Simulation summary

* O6PbSnSr2 in #14: HSE unit cell volume (Z = 2) 277.3 Å³, volume per atom 13.87 Å³
* AlGaInSb3 in #8: GGA-PBE unit cell volume (24 atoms) 771.4 Å³
* Ho2Ir7 in R-3m: GGA-PBE unit cell volume (hexagonal axes, 54 atoms) 951.5 Å³
* C3S8 in #2: r²SCAN+rVV10 unit cell volume 447.5 Å³, number of formula units Z 2, volume per atom 20.34 Å³
* CdClSbSe2 in #12: SOGGA unit cell volume (Z = 4) 505.9 Å³
* CdCu2Te4Ti in #121: AM05 unit cell volume (Z = 2) 461.4 Å³
* BaMnSb2 in #139: GGA-PBE (remark: not the ground state) unit cell volume 494.5 Å³, number of atoms in the cell 16
* AsRh2Sn in #14: r²SCAN unit cell volume 269.9 Å³, number of formula units Z 4